| Formula | Symmetry | Method | Result |
|---|---|---|---|
| B3 N6 Na1 Pb4 | Im-3m | WC | density of states within about 0.4 eV of the Fermi level 0.125 states/eV per atom |
| Ag4 Mn1 Sn1 | R3m | PBEsol | density of states within about 0.4 eV of the Fermi level 0.336 states/eV per atom; largest spin moment on one atom 4.414 μB |